Computed values

1. trigonal ordered PtS1.25Te0.75 in P3m1: rVV10 DOS near E_F (about ±0.4 eV) 0.278 states/eV per atom, VRH shear modulus G 20.02 GPa, modulus of elasticity (Hill average) 52.21 GPa, elastic tensor component C11 114.5 GPa, elastic tensor component C12 42.05 GPa, elastic tensor component C13 29.70 GPa